With r²SCAN+U+rVV10, we obtain for RbMnVCl$_{6}$ (C2) a m$_{e}$* (2° from a*) of 5.8 mₑ and an effective electron mass in the b direction of 8.6 mₑ.
Calculations on LuAgSe$_{2}$ (P2$_{1}$2$_{1}$2$_{1}$) with r2SCAN meta-GGA yield an electron effective mass along a of 0.37 mₑ, an effective electron mass in the b direction of 1.6 mₑ and an electron m* (∥ c) of 2.1 mₑ.
Calculations on Cs3CeEr2S6 (C2/m) with r²SCAN+rVV10 yield an effective electron mass in the b direction of 0.50 mₑ, an electron effective mass at 6° from the a axis of 0.51 mₑ and an electron effective mass in a direction tilted 6 degrees from the perpendicular to the ab plane of 0.59 mₑ.
Calculations on KNa$_{2}$BiCl$_{6}$ (R3) with r²SCAN+rVV10 yield an electron effective mass in the ab plane of 1.4 mₑ and an electron m* (∥ c) of 2.3 mₑ.
Calculations on MgCd2Te3 (Cc) with r²SCAN+rVV10 yield a m$_{e}$* at 11° from [101] of 0.14 mₑ and an effective mass of electrons in the plane perpendicular to that direction of 0.15 mₑ.
Calculations on MgFeTi(PO$_{4}$)$_{3}$ (R3c) with r²SCAN+U yield an electron m* (∥ c) of 37 mₑ.
With r2SCAN meta-GGA, we obtain for GdY$_{2}$SbO$_{7}$ (Cmcm) an electron effective mass along a of 0.60 mₑ, an effective electron mass in the b direction of 0.62 mₑ and an electron m* (∥ c) of 0.64 mₑ.
With r2SCAN meta-GGA, we obtain for CsTlO$_{2}$ (R$\bar{3}$m) an electron effective mass in the ab plane of 0.33 mₑ and an electron m* (∥ c) of 0.36 mₑ.